Computed values

DFT-PBEsol gives Li2CuGe (space group F-43m) a bulk modulus of 68 GPa.
PET-OMAD-S (machine-learned potential) gives YLuPt2Sb2 (space group P-4m2) a bulk modulus of 103 GPa.
DFT-PBEsol predicts that chalcopyrite CdGeAs2 (space group I-42d) has a bulk modulus of 61 GPa. As measured, it has a bulk modulus of 69.7 GPa.
r2SCAN+rVV10 predicts that orthorhombic NaTlO (space group Pnma, No. 62) has a bulk modulus of 35 GPa.
DFT-PBEsol predicts that trigonal BeZnS2 (space group P3m1, No. 156) has a bulk modulus of 85 GPa.
r2SCAN+U predicts that tetragonal Cs2MnVF6 (space group P4/mmm, No. 123) has a bulk modulus of 71 GPa.
DFT-PBE gives trigonal MgAg3Ga2 (space group P-3m1, No. 164) a bulk modulus of 68 GPa.
PET-OMAD-S (machine-learned potential) gives trigonal CdZn2Se2Te (space group P3m1, No. 156) a bulk modulus of 53 GPa.
DFT-PBE predicts that SmCu2Ge2 (space group I4/mmm) has a bulk modulus of 99 GPa.
DFT-PBEsol gives tetragonal barium copper sulfur fluoride (space group P4/nmm, No. 129) a bulk modulus of 70 GPa.
DFT-PBEsol predicts that cubic potassium sulfide (space group Fm-3m, No. 225) has a bulk modulus of 20 GPa.
DFT (r2SCAN) gives trigonal HfTi3Al2C2 (space group P3m1, No. 156) a bulk modulus of 144 GPa.